Simulation summary

CuFeAlO4 in P4122, tetragonal, at 300 kelvin by r2SCAN+U => percentage ratio of third-order to harmonic forces under classical thermal sampling 16, percentage contribution of four-phonon processes to the scattering of heat-carrying phonons 5, coherence contribution to lattice thermal conductivity in percent 20
In7GaSe4S4 in P3m1, trigonal by GW (G₀W₀@r2SCAN) => calculated E_gap 1.57 eV
TaRhCoZn in I-4m2, tetragonal by r2SCAN-L => E_form -0.36 eV atom⁻¹
LiNO3 in R-3c, rhombohedral, electron carriers by r2SCAN + SOC => thermoelectric power at room temperature and a carrier density of 1e+18 cm⁻³ -722 μV/K, thermoelectric power at room temperature and a carrier density of 1e+19 cm⁻³ -523 μV/K, thermoelectric power at room temperature and a carrier density of 1e+20 cm⁻³ -326 μV/K, thermoelectric power at room temperature and a carrier density of 1e+21 cm⁻³ -136 μV/K
FeCoNi2 in P4/mmm, neutral Fe-on-Ni antisite, 32-atom cell by PBEsol+DMFT => largest screened d-shell local moment in the paramagnetic phase 2.356 μB, largest instantaneous d-shell moment m_inst 2.645 μB
La2Ni4AgSn3 in P-4m2, tetragonal by r2SCAN => width of the hyperbolic frequency range 0.00 eV, mean imaginary part of the interband dielectric function from 800 to 2500 nm 26
SnSi3 in P63/mmc by r2SCAN => density 3.59 g/cc, decomposition energy (negative if stable) 152 meV per atom, energy of cohesion 4.16 eV atom⁻¹, DOS at E_F 0.08 per eV per atom
Co5Si3 in P63/mcm, hexagonal by r2SCAN => orbital-resolved DOS at E_F for Co 3d (eV⁻¹ per Co atom) 0.82, orbital-resolved DOS at E_F for Si 3p (eV⁻¹ per Si atom) 0.13
Cs3Cd2SnCl9 in P-3m1, trigonal by r2SCAN+rVV10 shifted to the HSE06 gap => zero-frequency electronic refractive index 1.90, ε_inf 3.63, refractive index at a wavelength of 589 nm 1.99, long-wavelength refractive-index anisotropy 0.007, Δn at 589 nm 0.008, energy at which direct absorption first reaches 1 per micrometre 3.38 eV
B2 NiAl in Pm-3m, cubic, substitutional Ag impurity at the Al site, on 1 of 16 sublattice sites by r2SCAN-L => substitutional energy 1.88 eV
KCl, Cl migration by the vacancy mechanism, rock-salt, charge +1 by CCSD(T) embedded in RPA+ => migration energy for a nearest-neighbour jump of 4.45 Å 0.73 eV
Hf3VO8 in Immm, orthorhombic by AM05 => calculated E_gap 0.00 eV
ZnAlSbTe in R3m by r2SCAN+rVV10 => pressure derivative of the band gap 58.3 meV/GPa, calculated volume deformation potential of the band gap a_V -3.15 eV, calculated direct-gap volume deformation potential a_V -3.15 eV, bulk modulus −V(∂P/∂V) 53.9 GPa
Y2CuZn2 in C2/m, (20-1) surface, ending in Y2Zn over Zn by r2SCAN => surface relaxation Δz of the outer Zn atoms (relative to the slab center, outward positive) -0.19 angstrom, surface relaxation Δz of the outer Y atoms (relative to the slab center, outward positive) -0.10 angstrom
Fm-3m PbTe(111)/P63/mmc Zr2N2S(0001) junction by r2SCAN+rVV10 => work of separation per unit area 0.35 J m-2, shortest film–substrate distance 2.73 angstrom, dipole-induced potential shift at the interface -0.14 eV
P42/mnm MnO2(100)/P-3m1 Mg3Sb2(10-11) stack by r2SCAN+rVV10 with HSE06 band edges => valence band offset (MnO2 relative to Mg3Sb2) -1.40 eV, conduction band offset (MnO2 relative to Mg3Sb2) -0.14 eV
Fe3Co in P4/mmm, tetragonal by r2SCAN => imaginary part of the interband dielectric function at 0.5 eV 29, imaginary part of the interband dielectric function at 0.75 eV 29, imaginary part of the interband dielectric function at 1 eV 21, imaginary part of the interband dielectric function at 1.25 eV 24, imaginary part of the interband dielectric function at 1.5 eV 22, imaginary part of the interband dielectric function at 2 eV 18
Li2SrGeTe4 in I-42m, tetragonal by r2SCAN+rVV10 => electron DOS effective mass 0.30 m_e, effective density of states in the conduction band at room temperature 4.1e+18 cm⁻³, energy difference between the first and second conduction bands 2.81 eV, hole effective mass m_p* 0.51 m_e, effective hole mass for density of states calculations 0.54 m_e, effective DOS N_v (T = 300 K) 9.9e+18 cm⁻³
BaC2O4 in P-1 by r2SCAN => bulk-to-shear modulus ratio 2.59, compressional wave velocity 3.90 km s⁻¹, shear sound velocity 1.97 km s⁻¹, Debye-averaged speed of sound 2.20 km s⁻¹, Θ_D 270 K, κ_ph,min 0.74 W/m·K
Ba3Ti2O7 in Fmm2 by r2SCAN => average QTAIM atomic volume of Ba 22.3 Å^3, average QTAIM atomic volume of Ti 7.0 Å^3, average QTAIM atomic volume of O 13.1 Å^3
FrCsPtH2 in P4/mmm, tetragonal by PET-MAD-S 1.6+D3(BJ) (machine-learned potential) => volume per atom 26.5 Å³ per atom
Li2H2Te in Immm, orthorhombic by r2SCAN => E_form -0.64 eV atom⁻¹
LaRh(BO3)2 in R-3, rhombohedral by HSE06 => calculated E_gap 3.80 eV
CH3CoNa3O7P2 in P21/m, monoclinic by r2SCAN+rVV10 shifted to the HSE06 gap => zero-frequency electronic refractive index 1.55, ε_inf 2.41, refractive index at a wavelength of 589 nm 1.56, long-wavelength refractive-index anisotropy 0.027, Δn at 589 nm 0.030, Abbe coefficient 71
SrHgPb in P63mc, hexagonal, neutral missing Pb atom, Pb-rich regime by r2SCAN => unrelaxed E_form 1.40 eV
P-6m2 WC(10-10)/P41212 TeO2(101) junction by r2SCAN+rVV10 => shortest film–substrate distance 2.09 angstrom, dipole-induced potential shift at the interface 0.54 eV
AgScCr2O8 in I-4m2, tetragonal, (100) surface plane, O termination above O and AgScCr2O4 by r2SCAN => specific surface energy 0.19 J m-2
Nb3B4 in Immm, orthorhombic, +2.4% [100] uniaxial strain by PBEsol => density of states N(E) averaged over approximately E_F ± 0.2 eV 0.288 states/eV per atom, strain energy per atom 8.930 meV per atom, stress along the uniaxial loading direction (positive for tension) 11.61 GPa
Mg2CdTe3 in Cc, monoclinic, substitutional vanadium impurity at the Mg site, on the 4a site, fractional coordinates 0, 0.08, 0 by r2SCAN+rVV10 with HSE06 band edges => zero-phonon line for electron capture in charge state +1 1.56 eV, reorganisation energy λ for electron capture by a centre of charge +1 0.30 eV, average phonon energy for electron capture in charge state +1 20 meV, HR factor S, lower limit (e⁻ capture, charge state +1) 15.1, classical nonradiative multiphonon (NMP) barrier for electron capture in charge state +1 1.31 eV, photoluminescence peak energy for radiative recombination of a conduction-band electron with the defect in charge state +1 1.26 eV
Ti5Fe3C in P4/mmm, tetragonal by PBEsol => bulk modulus B_0 204 GPa
Pnma GeSe(001)/Ia-3 Pr2O3(100) junction by r2SCAN+rVV10 => work of separation per unit area 1.61 J m-2, shortest film–substrate distance 1.76 angstrom, dipole-induced potential shift at the interface 4.79 eV
RbWO(P2O7) in P21/c, monoclinic by r2SCAN+U => c_V(298 K) 0.436 kJ/(kg K)